* CsMn2AsS (space group Cmcm): r2SCAN+rVV10 total magnetic moment 0.00 μB per formula unit
* CaPbMgTeO6 (space group P21): r2SCAN+rVV10 net moment per formula unit 0.00 μB
* Tl3InO6 (space group R-3): r2SCAN+rVV10 magnetic moment per formula unit 0.00 μB
* BaTeF6 (space group Fdd2): r2SCAN+rVV10 total magnetic moment 0.00 μB per formula unit
* GdPd5In4 (space group P4/m): DFT (r2SCAN) magnetic moment per formula unit 7.24 μB
* Pb7MnGa16Te16Se16 (space group C2): HSEsol (remark: the magnetic order is undecided) net magnetic moment per formula unit 5.00 μB
* Cu2CrBr6 (space group R-3): DFT (PBEsol) (remark: another spin order may be lower) total spin moment 4.00 μB/formula unit
* K4MgNi3F12 (space group Im-3m): r2SCAN0 (remark: not the ground state) magnetic moment 6.0 μB per formula unit
* V2Sn2S5Se3 (space group Pm): HSE06+D3(BJ) (remark: another spin order may be lower) magnetic moment per formula unit 2.18 μB
* SrNiMnGe2 (space group I-4m2): SCAN net moment 3.21 μB per formula unit
* Ba16Zr3Ti12WO48 (space group R3m): r2SCANh (remark: the magnetic order is undecided) magnetic moment per formula unit 2.00 μB
* Fe7PtMnNi5 (space group P4mm): DFT (PBEsol) (remark: doubtful; another spin order may be lower) total magnetic moment 18.88 μB/formula unit
* MgSnN2 (space group Pmc21): r2SCANh net magnetic moment 0.00 μB per formula unit
* MnWS2Se2 (space group P-3m1): r2SCAN+rVV10 (remark: another spin order may be lower) magnetic moment 3.07 μB/formula unit
* FePt3Ni2 (space group Cmmm): AM05 total spin moment 5.62 μB/formula unit
* Mn3Ag2Al5 (space group P4/mmm): rSCAN (remark: another spin order may be lower) magnetic moment 7.68 μB per formula unit
* SrEr2Se4 (space group Pnma): r2SCAN+rVV10 (remark: 4f moments left out) magnetic moment 0.00 μB/formula unit
* Mg5Sc10Zr2Te21Se3 (space group P3m1): r2SCAN+rVV10 magnetic moment 0.00 μB per formula unit
* Co3SSe2 (space group P4/nmm): DFT (LDA) total spin moment 0.00 μB/formula unit
* YSn2 (space group Cmcm): DFT (r2SCAN) net magnetic moment 0.00 μB per formula unit
* AcCuSb2 (space group P4/nmm): r2SCAN+rVV10 net moment 0.00 μB per formula unit
* ScW2Ge (space group P-1): DFT (r2SCAN) magnetic moment 0.00 μB/formula unit
* Cr8B (space group I4/mmm): DFT (r2SCAN) magnetic moment per formula unit 0.92 μB
* HfVPtS6 (space group Cm): BEEF-vdW (remark: another spin order may be lower) net magnetic moment per formula unit 1.00 μB